Simulation summary

crystal  symmetry  system  method  remark  result
rhombohedral Mn3O16Ti3Zn4  R32  -  HSE06  -  magnetic moment 0.00 μB/atom
triclinic O8TiV3  P1  600 K  r²SCAN+U  -  lattice thermal conductivity within one 100 nm grain (a) 4.0 W/(m K); lattice thermal conductivity within one 100 nm grain (b) 3.1 W/(m K); lattice thermal conductivity within one 100 nm grain (c) 3.2 W/(m K)
tetragonal Ge2Pd5Sn  I4/mcm  -  r2SCAN  -  formation energy -0.42 eV/atom
Sc4Ru2Cu  R-3m  -  r2SCAN  -  unscreened plasma energy of free electrons 3.23 eV; least unscreened plasma energy over polarisations 2.97 eV; lowest plasmon 11.33 eV; plasmonic quality −ε1/ε2 at 633 nm 0.15; sunlight absorbed by an opaque piece 42 %; daylight through a 10 nm film 24 %
orthorhombic Dy2OS2  Pnma  V_O defect  r²SCAN with HSE06 band edges  further charges may be stable  unpaired electrons (charge +2) 0.00; unpaired electrons (charge +1) 1; unpaired electrons (charge 0) 0.00
orthorhombic K3PS4  Pnma  -  r2SCAN  -  density 2.11 g/cm³; energy above competing phases -68 meV/atom; cohesive energy 3.41 eV/atom
melt-quenched amorphous (SiO2)0.76(ZrO2)0.24  -  -  r²SCAN+rVV10  a learned potential made the glass  density 2.845 g/cm³; Young's modulus 65.165 GPa; mean coordination of the cations 4.342; mean bond length 1.750 Å; formation energy -3.090 eV/atom
orthorhombic Ag2F6Y  Immm  -  r2SCAN  -  field gradient Vzz (Ag) -13.3 ×10²¹ V/m²; field gradient's asymmetry (Ag) 0.38; field gradient Vzz (Y) -3.83 ×10²¹ V/m²; field gradient's asymmetry (Y) 0.74
RbFeSeS  C2/m  -  r²SCAN+rVV10  -  hole mass (along b) 0.76 m_e; hole mass (normal to the ab plane) 1.5 m_e; hole mass (along a) 1.7 m_e
cubic O8Sr6Zr  Fm-3m  -  r2SCAN  -  specific heat at 300 K 0.441 J/(g K)
TmP  Fm-3m  holes  r²SCAN+SOC  The undoped crystal's own electrons and holes change the coefficient by 10 μV/K or more up to 10²¹ per cm³ at 300 K, up to 10²¹ at 600 K and up to 10²¹ at 900 K, and the second set's often at heavier doping and lower temperature too. Those values, of which some even have their sign reversed, hang on the overlap, and on giving electrons and holes the same relaxation time. r2SCAN can close a real gap. In the DFT code and without spin-orbit coupling, HSE06 gives these bands no gap  Seebeck coefficient at 600 K (doping 1e+18 per cm³) -9 μV/K; Seebeck coefficient at 600 K (doping 1e+19 per cm³) -9 μV/K; Seebeck coefficient at 600 K (doping 1e+20 per cm³) -7 μV/K; Seebeck coefficient at 600 K (doping 1e+21 per cm³) 17 μV/K
monoclinic Ag5As4Cs5Zn  P2/m  -  HSE06  -  theoretical band gap 2.03 eV